Computed values

We ran r²SCAN on Ag3PSe4 in Pmn2_1 and found that its average Ag Bader charge is 0.34 e, its average P Bader charge is 0.52 e and its average Se Bader charge is -0.39 e.
We ran r²SCAN on AlTiB4 in P6/mmm and found that its density of states within about 0.4 eV of the Fermi energy is 0.188 states/eV per atom.
We ran r²SCAN on Gd2CaO4 in Cmcm and found that its ratio of bulk modulus to shear modulus is 3.30, its longitudinal speed of sound is 5.03 km s⁻¹, its transverse wave speed cT is 2.34 km s⁻¹, its mean sound velocity vm is 2.63 km s⁻¹, its θD is 320 K and its κL,min is 0.90 W/m-K.
We ran r2SCAN+rVV10 on glassy HfZrON (22.1 at.% Hf, 15.3 at.% Zr, 38.2 at.% O and 24.4 at.% N) (remark: a learned potential made the glass; this method failed its lab check; its conductivities tend to be low) and found that its thermal conductivity at 300 K from Allen-Feldman theory is 0.839 W/m-K and its 300 K thermal diffusivity is 0.347 mm²/s.